Calculations on F6 Hg1 Sn1 (space group R$\bar{3}$, no. 148) with r2SCAN+rVV10 yield a magnetic moment per formula unit of 0.00 μB.
With PBE, we obtain for B4 Mn1 Y1 (space group Pbam, no. 55) (remark: other calculations of this phase find no net moment) a net magnetisation per formula unit of 0.91 Bohr magnetons.
With r²SCAN, we obtain for Al3 As2 Li3 Sb2 (space group F$\bar{4}$3m, no. 216) a magnetic moment of 0.00 μB per formula unit.
Calculations on CrRh2Cu (space group P4/mmm) with r²SCAN yield a net magnetic moment of 0.00 μB per formula unit.
Calculations on Br4 O4 Sc3 V1 (space group Fmm2, no. 42) with DD-RSH-CAM (remark: another spin order may be lower) yield a net magnetic moment of 2.00 μB/formula unit.
Calculations on Cl3 Fr1 Mn1 (space group P6$_3$/mmc, no. 194) with MGGAC (remark: not the ground state) yield a net moment of 5.00 μB/formula unit.
With PBEsol, we obtain for CdMnBi2 (space group P4/nmm) a net magnetisation per formula unit of 0.00 Bohr magnetons.
With r²SCAN, we obtain for Mo1 O12 Y6 (space group R$\bar{3}$, no. 148) a net magnetisation of 0.00 μB per formula unit.